{"compound": "Al₂Sc₆NO", "space_group": "Fm-3m, No. 225", "method": "WC", "cell volume V (Z = 4) [Å³]": 660.7}
{"compound": "NiPb4", "space_group": "Fmmm", "method": "PET-OMat-S (machine-learned potential)", "cell volume V (Z = 4) [Å³]": 570.4, "volume per atom [Å³]": 28.52}
{"compound": "SiGe₂S₆", "space_group": "Fdd2, No. 43", "method": "DFT-PBEsol", "cell volume V (Z = 8) [Å³]": 1938}
{"compound": "Hg2ZnSeTe2", "space_group": "P3m1", "method": "r2SCAN+D3(BJ)", "cell volume V (Z = 1) [Å³]": 183.5}
{"compound": "CrTiHf₄N₆", "space_group": "Cmmm, No. 65", "method": "PET-OMat-S (machine-learned potential)", "cell volume V [Å³]": 265.1, "number of formula units Z": 2}
{"compound": "Si2Te2I", "space_group": "P-1", "method": "HSE06+D3", "cell volume V (10 atoms) [Å³]": 365.2}
{"compound": "PtCuAl4", "space_group": "Cmme", "method": "PET-OMat-S (machine-learned potential)", "cell volume V (Z = 4) [Å³]": 379.0}
{"compound": "Zn₂Hg₂CdS₅", "space_group": "Cm, No. 8", "method": "DFT-PBEsol", "cell volume V (20 atoms) [Å³]": 452.8}
{"compound": "In₂LaNaI₆", "space_group": "R3, No. 146", "method": "DFT-PBEsol", "cell volume V (hexagonal axes, Z = 3) [Å³]": 1292}
{"compound": "V₈NbTi₃", "space_group": "R3m, No. 160", "method": "DFT-r2SCAN", "cell volume V (hexagonal axes) [Å³]": 538.6, "number of formula units Z": 3}
{"compound": "Zn(ClO4)2", "space_group": "R-3", "method": "r2SCAN+rVV10", "cell volume V (hexagonal axes, 33 atoms) [Å³]": 415.5, "volume per atom [Å³]": 12.59}
{"compound": "B2 ScCu", "space_group": "Pm-3m", "method": "RPBE", "cell volume V [Å³]": 35.82, "number of formula units Z": 1}